CrSb2V (P-3m1) by PET-OMat-S (machine-learned potential) -> unit-cell volume (4 atoms) 83.60 Å³, volume per atom 20.90 Å³
ZrCr2Nb2N5 (Imm2) by PET-OMat-S (machine-learned potential) (remark: not the ground state) -> volume of the conventional unit cell (20 atoms) 209.2 Å³
Mg2NSc (R-3m) by HSE06 -> volume of the unit cell (hexagonal axes) 211.9 Å³, number of atoms in the cell 12
Ge3Se3SnTe (Pm) by r2SCAN+rVV10 -> conventional cell volume 207.6 Å³, number of formula units Z 1
AsP3Sc8Se4 (R-3m) by r2SCAN -> cell volume (hexagonal axes) 952.8 Å³, number of formula units Z 3, volume per atom 19.85 Å³
GeO4Zn2 (R-3) by PBE -> volume of the conventional unit cell (hexagonal axes, 126 atoms) 1748 Å³
Co2NiRu2 (P2/m) by PBEsol -> volume of the unit cell 118.4 Å³, number of atoms in the cell 10
AgCs2CuO4 (Amm2) by r2SCAN -> conventional cell volume (Z = 2) 371.0 Å³, volume per atom 23.19 Å³
GaNiSe2 (Fdd2) by MACE-MPA-0 (machine-learned potential) -> conventional cell volume 679.3 Å³, number of formula units Z 8, volume per atom 21.23 Å³
Sr4Cu3Ga (Pmm2) by r2SCAN -> unit-cell volume 231.9 Å³, number of atoms in the cell 8
HfO9Pb3SnZr (Cm) by MACE-MPA-0 (machine-learned potential) -> conventional cell volume 442.7 Å³, number of atoms in the cell 30, volume per atom 14.76 Å³
Hf2IrRh (Fm-3m) by r2SCAN -> volume of the unit cell (Z = 4) 276.9 Å³, volume per atom 17.30 Å³